KIn(SeO4)2 in R-3 was studied in DFT (r2SCAN), where its E above hull equals 0.0 meV per atom, its cohesive energy E_c equals 3.79 eV/atom and its density equals 4.05 g/cm3.
Within r2SCAN+rVV10, C₁₅H₁₂Br₂N₂O₃ in Cc is found to have an E above hull of 325 meV per atom, a cohesive energy E_c of 4.98 eV/atom and a density of 1.97 g/cm3.
MnLaGeO₅ in P1̄ was studied in r2SCAN+U, where its E above hull equals 0.0 meV per atom and its density equals 5.64 g/cm3.
Cu2ZnGeTe2S2 in C2 was studied in DFT (r2SCAN), where its E above hull equals 58 meV per atom, its cohesive energy E_c equals 3.31 eV/atom, its density equals 5.39 g/cm3 and its DFT+SOC formation energy equals -0.356 eV/atom.
Li3NiOF3 in P4/mmm was studied in r2SCAN+U, where its E above hull equals 55 meV per atom and its density equals 3.76 g/cm3.
Within r2SCAN+rVV10, Bi₂BaSe₄ in Cmcm is found to have an E above hull of 39 meV per atom, a cohesive energy E_c of 3.59 eV/atom, a density of 6.77 g/cm3 and a DFT+SOC formation energy of -0.918 eV/atom.
Within r2SCAN+rVV10, GaHoRb₂I₆ in R3̄ (remark: 4f levels left out) is found to have an E above hull of 57 meV per atom, a density of 4.47 g/cm3 and a DFT+SOC formation energy of -1.360 eV/atom.
Within r2SCAN+rVV10, InK₂I₃ in Immm is found to have an E above hull of 26 meV per atom, a cohesive energy E_c of 2.75 eV/atom, a density of 3.74 g/cm3 and a DFT+SOC formation energy of -1.262 eV/atom.
C₃₄H₂₆ in P1̄ was studied in r2SCAN+rVV10, where its E above hull equals 163 meV per atom, its cohesive energy E_c equals 5.36 eV/atom and its density equals 1.29 g/cm3.
Cu₂VO₇As in Cm was studied in DFT (r2SCAN), where its E above hull equals 10 meV per atom, its cohesive energy E_c equals 4.70 eV/atom and its density equals 4.37 g/cm3.
ThLi₂Rb₂S₄ in C2/m was studied in r2SCAN+rVV10, where its E above hull equals 0.0 meV per atom, its cohesive energy E_c equals 4.43 eV/atom, its density equals 3.99 g/cm3 and its DFT+SOC formation energy equals -1.817 eV/atom.
Within DFT (r2SCAN), TcLiF₆ in Fm3̄m is found to have an E above hull of 14 meV per atom, a cohesive energy E_c of 4.19 eV/atom and a density of 3.12 g/cm3.